First-principles data

monoclinic Zr$_{3}$PdGa$_{3}$ [C2/m] was studied in r2SCAN meta-GGA, where its gallium 4p occupation number per atom equals 2.4 and its occupied Ga 4p band centre relative to E$_{F}$ equals -2.46 eV. hexagonal ordered Rb$_{0.5}$Cs$_{0.5}$ScTe$_{2}$ [P$\bar{6}$m2] was studied in DFT (PBEsol), where its minimum optical phonon frequency ω$_{min}$ at the Γ point (imaginary modes negative) equals 32.06 cm-1. Within r2SCAN meta-GGA, the O 1s core level of Ba2PtInO6 [R-3m] (reference: IrO2, in space group 136) is found to have a XPS binding energy referenced to E$_{F}$ of 527.78 eV, a core-level binding energy shift of -2.22 eV, an initial-state contribution to the binding energy shift of -2.44 eV and a final-state screening contribution to the chemical shift of 0.23 eV. Within r2SCAN meta-GGA, orthorhombic Zn$_{6}$GaAl$_{5}$ [Cmmm] is found to have an elastic constant C$_{11}$ of 167 GPa, an elastic constant C$_{12}$ of 52.2 GPa, an elastic constant C$_{13}$ of 46.4 GPa, an elastic constant C$_{22}$ of 168 GPa, an elastic constant C$_{23}$ of 46.2 GPa and an elastic constant C$_{33}$ of 158 GPa. α-calcium tetraborate was studied in r²SCAN+D4, where its lattice parameter along the a axis equals 7.782 angstrom, its b equals 9.874 angstrom, its c equals 14.373 angstrom and its crystallographic angle β equals 121.55 °. orthorhombic YScZn$_{10}$ [Pmmm] was studied in r2SCAN meta-GGA, where its mean Y Bader volume equals 16.5 Å³, its mean Sc Bader volume equals 13.1 Å³ and its mean Zn Bader volume equals 16.3 Å³. Within HSE06 hybrid DFT, a (101)-oriented surface of tetragonal ordered AgIn$_{0.5}$Ga$_{0.5}$S$_{2}$ [I$\bar{4}$] (Ag termination above S, from the bulk band edges) is found to have a CBM depth below vacuum of 4.45 eV. Within r2SCAN meta-GGA, tetragonal SrAlSi [I4$_{1}$md] is found to have a reflectivity at 450 nm of 38 %, a reflectivity at 550 nm of 37 %, a reflectivity at 633 nm of 38 % and a reflectivity at 650 nm of 39 %. tetragonal MgAg$_{2}$Ga [P4/mmm] was studied in r2SCAN meta-GGA, where its V$_{zz}$(Mg) equals 0.30 ×10²¹ V/m², its EFG asymmetry (Mg) equals 0.00, its absolute value of the nuclear quadrupole coupling constant of magnesium equals 1.46 MHz, its frequency of the uppermost Mg NQR line equals 0.437 MHz, its V$_{zz}$(Ag) equals -2.84 ×10²¹ V/m² and its EFG asymmetry (Ag) equals 0.00. tetragonal YHfIr$_{2}$Al [I$\bar{4}$m2] was studied in MACE-MPA-0 (machine-learned potential), where its elastic stiffness c44 equals 23.86 GPa, its VRH Poisson's ratio equals 0.398, its polycrystalline longitudinal elastic wave velocity v$_{l}$ equals 3.881 km/s, its transverse sound velocity v$_{t}$ of the polycrystalline aggregate equals 1.595 km/s and its elastic Debye temperature θ$_{D}$ equals 198.6 K. monoclinic Li$_{2}$Ni$_{5}$O$_{10}$ [C2/m] was studied in r²SCAN+U, where its formation energy equals -1.11 eV atom⁻¹. Within HSE06 hybrid DFT, rhombohedral NaAg$_{2}$Be$_{2}$F$_{7}$ [R32] is found to have a theoretical minimum direct energy gap of 4.41 eV and a theoretical E$_{g}$^SOC of 4.16 eV. triclinic V$_{2}$MoO$_{7}$ [P$\bar{1}$] was studied in r²SCAN+U+rVV10, where its volume equals 13.7 Å³ per atom. orthorhombic ordered Sr$_{0.5}$Ca$_{0.5}$Zn$_{5}$ [Pmmm] was studied in r2SCAN meta-GGA, where its elastic constant C$_{44}$ equals 31.3 GPa, its elastic constant C$_{55}$ equals 48.3 GPa and its elastic constant C$_{66}$ equals 50.3 GPa. rhombohedral ordered Sc$_{0.4}$Ga$_{0.4}$Al$_{0.2}$N [R3m] was studied in HISS, where its theoretical minimum direct band gap equals 4.119 eV. Within a learned potential, on a structure that the potential relaxed and DFT didn't, tetragonal HfPd$_{3}$In$_{2}$ [P4/mmm] is found to have a MLIP-relaxed volume (no DFT relaxation) of 17.44 Å³ per atom, a MLIP formation energy (MLIP-relaxed structure, no DFT relaxation) of -0.685 eV atom⁻¹ and a MLIP energy above competing phases (MLIP-relaxed structure, no DFT relaxation) of 52 meV atom⁻¹. Within r2SCAN meta-GGA, monoclinic ZrTaPt$_{4}$ [C2/m] is found to have a V$_{zz}$(Zr) of -1.43 ×10²¹ V/m², an EFG asymmetry (Zr) of 0.30, an absolute value of the nuclear quadrupole coupling constant of zirconium of 6.08 MHz, a frequency of the uppermost Zr NQR line of 1.79 MHz and a V$_{zz}$(Ta) of 2.13 ×10²¹ V/m². Within DFT (PBEsol), CuGe4 [P3121] is found to have a volume of 17.4 Å³ per atom. Within r²SCAN+rVV10 shifted to the HSE06 gap, C10H18N2O7 [Pc] is found to have a photon energy at which the direct absorption coefficient reaches 1 μm⁻¹ of 6.80 eV, a theoretical absorption threshold measured from the band-gap energy of 0.11 eV, a photon energy at which the direct absorption coefficient reaches 10 μm⁻¹ of 7.51 eV, an α$_{direct}$ at λ = 589 nm of 0.00 per μm and a η$_{max}$ of an ideal 0.5 μm thick solar cell (direct transitions only) of 0.0 %. Within r²SCAN+U, triclinic vanadium sesquioxide [P1] is found to have an elastic constant C$_{24}$ of 17.1 GPa, an elastic constant C$_{25}$ of 2.5 GPa, an elastic constant C$_{26}$ of 0.9 GPa, an elastic constant C$_{34}$ of 4.1 GPa, an elastic constant C$_{35}$ of -2.7 GPa and an elastic constant C$_{36}$ of 0.2 GPa. A (20$\bar{2}$1)-oriented surface of hexagonal Yb$_{4}$Mg$_{3}$H$_{14}$ [P$\bar{6}$2m] (2 H (out of 5 H) termination above H, from the bulk band edges) was studied in r2SCAN meta-GGA, where its CBM depth below vacuum equals 2.29 eV. tetragonal LaPtGe$_{2}$Si [I4mm] was studied in HSE06 hybrid DFT, where its theoretical bandgap energy equals 0.00 eV. orthorhombic LaAuSn$_{2}$ [Immm] was studied in r2SCAN meta-GGA, where its perceptual lightness L* equals 78, its colour parameter a* equals 1, its colour coordinate b* equals -2 and its chroma (C*$_{ab}$) equals 2. Within r²SCAN+rVV10, amorphous Si93Ba7 oxynitride with 77% N (remark: a learned potential made the glass) is found to have a Cahill–Pohl κ$_{min}$ at 300 K of 1.4 W/(m K), a high-T Cahill-Watson-Pohl minimum thermal conductivity of 1.8 W/(m K), a longitudinal acoustic velocity of 8.21 km/s and a transverse sound speed c$_{T}$ of 4.70 km/s.